DFT results

- C9H6N2O in P-1: r²SCAN+rVV10 cell volume V 762.5 Å³, number of atoms in the cell 72
- osbornite (titanium(III) nitride): DFT-PBEsol cell volume 74.30 Å³, number of atoms in the cell 8
- SrCoGe2O6 in C2/c: DFT-HSE06 cell volume V (40 atoms) 506.4 Å³
- Hg5SeTe4 in R3m, no. 160: DFT (LDA) cell volume (hexagonal axes) 982.5 Å³, number of formula units Z 3
- InGaP2 in P-4m2: MACE-MPA-0 (machine-learned potential) unit cell volume 284.6 Å³, number of formula units Z 3
- TaCuSr2O6 in R-3, no. 148: r²SCAN+U volume of the unit cell (hexagonal axes, Z = 3) 366.3 Å³
- OsReV2 in Fm-3m, no. 225: DFT-r2SCAN volume of the conventional unit cell (Z = 4) 218.7 Å³
- Ca2Cl3Br in P-6m2, no. 187: DFT-PBE conventional cell volume 215.1 Å³, number of formula units Z 1
- WCr4O12 in C2/c, no. 15: r²SCAN+U cell volume V (68 atoms) 1053 Å³, volume per atom 15.48 Å³
- Cd5SeTe4 in R3m, no. 160: DFT-HSE06 unit cell volume (hexagonal axes) 1021 Å³, number of formula units Z 3
- Mo2TiB4 in Immm, no. 71: DFT-PBEsol volume of the unit cell (Z = 2) 131.3 Å³
- manganese(II) metasilicate in C2/c, no. 15: r²SCAN+U unit cell volume 464.4 Å³, number of formula units Z 8
- Al2GaV5 in I4/mmm, no. 139: DFT-PBEsol volume of the conventional unit cell 216.9 Å³, number of atoms in the cell 16
- Nb5TaO15 in P1, no. 1: DFT-PBEsol volume of the conventional unit cell 266.7 Å³, number of atoms in the cell 21
- BaHSBr in P6_3mc, no. 186: DFT-r2SCAN cell volume (8 atoms) 239.6 Å³, volume per atom 29.94 Å³
- Si(SO4)2 in R-3: r²SCAN+rVV10 volume of the unit cell (hexagonal axes) 366.6 Å³, number of formula units Z 3
- In2Pd3 in Pnma, no. 62: DFT-r2SCAN unit cell volume (20 atoms) 364.4 Å³
- SrMn2F6 in P-31m: DFT-r2SCAN unit-cell volume 136.7 Å³, number of atoms in the cell 9, volume per atom 15.19 Å³
- WBrCl2 in Cmcm, no. 63: r²SCAN+U+rVV10 unit cell volume 429.4 Å³, number of formula units Z 4, volume per atom 26.84 Å³
- AuRbC2 in P4_2/mmc, no. 131: DFT-r2SCAN conventional cell volume (8 atoms) 213.8 Å³
- alpha-stannous sulfide: DFT (LDA) unit cell volume 184.3 Å³, number of formula units Z 4, volume per atom 23.04 Å³
- WInN3 in R3c, no. 161: DFT-r2SCAN cell volume (hexagonal axes) 363.6 Å³, number of atoms in the cell 30
- Ti4V4CN7 in Amm2: MACE-MPA-0 (machine-learned potential) volume of the unit cell (Z = 2) 290.5 Å³
- CuRuLaCa in Amm2, no. 38: vdW-DF3-opt1 cell volume V 179.2 Å³, number of atoms in the cell 8
- Ca2MnO3 in Immm: HSEsol volume of the conventional unit cell (12 atoms) 146.6 Å³
- potassium metaborate in R-3c, no. 167: DFT-r2SCAN unit cell volume (hexagonal axes) 1020 Å³, number of atoms in the cell 72, volume per atom 14.17 Å³
- CsCl-type rhodium aluminide: DFT-r2SCAN unit cell volume (2 atoms) 26.72 Å³, volume per atom 13.36 Å³
- Bi4Au3Nd3 in I-43d, no. 220: r²SCAN+rVV10 unit cell volume (40 atoms) 1065 Å³
- NiCo3Ti2Ge4 in C222, no. 21: DFT-PBEsol unit cell volume (20 atoms) 271.2 Å³
- Ta3HfCu3O12 in R3, no. 146: DFT-r2SCAN volume of the unit cell (hexagonal axes) 659.5 Å³, number of atoms in the cell 57
- Bi2Te in P4/nmm, no. 129: PBE+D3(BJ) conventional cell volume 180.0 Å³, number of atoms in the cell 6, volume per atom 30.00 Å³
- SnPbMg in Fmmm, no. 69: DFT (LDA) unit-cell volume 612.0 Å³, number of atoms in the cell 24